The (110) surface of CsAuSiS3 in C2/m was studied in the study of adsorption in HSE06+D4 (starting from r2SCAN+rVV10's structures), where its adsorption energy E_ads of CO calculated using HSE06 with the D4 dispersion correction equals -0.18 eV.